Calculated properties

crystal, symmetry, theory, result
Cs2BeGeTe4, Fddd, r2SCAN+rVV10, Bader volume averaged over Cs sites 41.3 Å3; Bader volume averaged over Be sites 3.2 Å3; Bader volume averaged over Ge sites 19.2 Å3; Bader volume averaged over Te sites 50.9 Å3
C15H17N3O2, P21, r2SCAN+rVV10, Bader volume averaged over C sites 9.1 Å3; Bader volume averaged over H sites 6.3 Å3; Bader volume averaged over O sites 18.2 Å3; Bader volume averaged over N sites 10.4 Å3
Hf2Si, P-62m, r2SCAN meta-GGA, Bader volume averaged over Hf sites 16.6 Å3; Bader volume averaged over Si sites 23.4 Å3
Ba2Pd3As, Pmm2, r2SCAN meta-GGA, Bader volume averaged over Ba sites 26.8 Å3; Bader volume averaged over Pd sites 25.8 Å3; Bader volume averaged over As sites 26.1 Å3